Computed values

crystal, symmetry, functional, remark, result
orthorhombic barium iron oxide Ba2Fe3O5, Immm, GGA-PBEsol, -, unit cell volume 269.3 Å³; number of formula units Z 2
Hf2FeSi, Amm2, r²SCAN, "doubtful: the cells may be in different spin or electronic states, so their differences needn't come from the stated change", unit-cell volume 132.5 Å³; number of formula units Z 2; volume per atom 16.56 Å³
Pb2GeSSe5, P3m1, rVV10, -, cell volume V 228.6 Å³; number of atoms in the cell 9
LaAuIn3, I4mm, HSE, -, volume of the unit cell (Z = 2) 254.5 Å³; volume per atom 25.45 Å³
orthorhombic zirconium molybdenum tungsten nitride ZrMoWN3, Cmc21, GGA-PBEsol, -, volume of the unit cell 253.5 Å³; number of atoms in the cell 24
cubic iron nickel nitride Fe3NiN4, P-43m, rSCAN, -, unit cell volume 75.32 Å³; number of atoms in the cell 8
monoclinic rubidium sodium copper chloride Rb3NaCu2Cl8, C2/m, r2SCAN+rVV10, -, volume of the conventional unit cell (28 atoms) 782.0 Å³
monoclinic sodium silver aluminum sulfide NaAgAl2S4, Pc, r²SCAN, -, unit cell volume 354.6 Å³; number of formula units Z 2; volume per atom 22.16 Å³